compound; space group; method; remark; result
rock-salt ZrAs; -; PET-OMAD-S (machine-learned potential); -; "volume of the conventional unit cell 157.8 Å³; number of atoms in the cell 8; volume per atom 19.72 Å³"
Al2 Mn1; I4/mmm; r2SCAN; -; volume of the conventional unit cell (6 atoms) 86.22 Å³
Al2 Li2 S3 Se1; C2; r2SCAN+D3(BJ)-ATM; -; "volume of the conventional unit cell 324.4 Å³; number of formula units Z 2"
Be1 Ca2 N2; C2/m; r2SCAN+rVV10; -; volume of the conventional unit cell (20 atoms) 285.4 Å³
Al5 Ni2 Ru3; P2/m; r2SCAN; -; "volume of the conventional unit cell 127.0 Å³; number of atoms in the cell 10"
Si1 Te2; Fdd2; r2SCAN+rVV10; -; volume of the conventional unit cell (Z = 24) 2547 Å³
LaRh2Pt3; Cmmm; r2SCAN; -; "volume of the conventional unit cell 217.4 Å³; number of atoms in the cell 12"
H1 O1 Rb1; Cmc2_1; r2SCAN+rVV10; -; volume of the conventional unit cell (12 atoms) 182.5 Å³
NaHf2N3; P-3m1; MACE-MPA-0 (machine-learned potential); -; volume of the conventional unit cell (Z = 1) 76.18 Å³
Cu1 Mg1 O5 Zn3; Imm2; LDA; -; volume of the conventional unit cell (Z = 2) 224.6 Å³
Al2InGa3N6; C2/m; PET-OMat-S (machine-learned potential); -; volume of the conventional unit cell (Z = 2) 238.1 Å³
Mg3 Ru1 Zr2; P4/mmm; LDA; -; "volume of the conventional unit cell 118.8 Å³; number of atoms in the cell 6"
Fe4 In2 Nb1 Ta1; R-3m; PBE; -; "volume of the conventional unit cell (hexagonal axes) 344.8 Å³; number of atoms in the cell 24; volume per atom 14.37 Å³"
Ba4 Bi5 Zn1; C2/m; optB88-vdW; -; "volume of the conventional unit cell 793.7 Å³; number of formula units Z 2; volume per atom 39.69 Å³"
Nb1 Ru3 Ta1; Cmcm; r2SCAN; -; "volume of the conventional unit cell (Z = 4) 313.2 Å³; volume per atom 15.66 Å³"
tetragonal Mo2B; I4/mcm; r2SCAN; -; "volume of the conventional unit cell 145.7 Å³; number of atoms in the cell 12"
Cl1 Pb1 Sb1; P3m1; PBEsol; -; volume of the conventional unit cell (Z = 1) 93.49 Å³
Eu1 O6 Pb1 Te1; P312; r2SCAN; -; volume of the conventional unit cell (Z = 1) 133.7 Å³
Pt1 S4 Ta1; P2/m; rev-vdW-DF2; -; "volume of the conventional unit cell (Z = 1) 118.5 Å³; volume per atom 19.74 Å³"
Na2 S4 Sn1 Sr1; Fmm2; r2SCAN+rVV10; -; "volume of the conventional unit cell 744.3 Å³; number of formula units Z 4; volume per atom 23.26 Å³"
Al2 Au3 Ca1; P6/mmm; HSE06; -; "volume of the conventional unit cell 117.5 Å³; number of formula units Z 1; volume per atom 19.58 Å³"
As2 Mn1 O8 Sn1; C2/c; PBE+U; -; "volume of the conventional unit cell (Z = 4) 684.5 Å³; volume per atom 14.26 Å³"
Ge1 O8 V3; Immm; r2SCAN; -; "volume of the conventional unit cell 233.0 Å³; number of atoms in the cell 24"
La2 N1 O3 Pt2; Fmmm; MACE-MPA-0 (machine-learned potential); doubtful: it relaxed to a cell whose proportions differ from the given one's by over 8%; "volume of the conventional unit cell (Z = 4) 471.2 Å³; volume per atom 14.73 Å³"